B4AsP3 (P-43m)
functional: MGGAC
electron effective mass: 0.31 m₀

La3In on Si(001)
functional: DFT (r2SCAN)
interface energy: -0.39 J/m²

LuWO4 (P2/c)
functional: r2SCAN+U, with HSE06's ε∞
frequency of the highest optical mode at the Γ point (LO–TO splitting included): 828 cm⁻¹
Δn(0): 1.29

AlSF (P42/mmc), (112) slab
functional: DFT (r2SCAN)
surface energy: 0.85 J/m²

ScSe2 (C2/m), (20-1) slab, Se termination above ScSe, from the bulk band edges
functional: DFT (r2SCAN)
CBM depth below vacuum: 5.02 eV

IrAs3 (100)/Si (100) interface
functional: r2SCAN+rVV10
work of separation: 2.28 J/m²
shortest distance across the interface: 2.31 Å
dipole-induced potential shift at the interface: 0.67 eV

Ca2Ni5Zn5 (Pmmm)
functional: DFT (r2SCAN)
spectral width of the hyperbolic regime: 0.00 eV
average interband ε₂ between 800 and 2500 nm: 37

Cd9SnSe8 (Cm), middle dopant pair
functional: hybrid DFT (HSE06)
calculated maximum gap around the Fermi energy: 0.623 eV
calculated HOMO-LUMO energy gap ΔEHL: 0.623 eV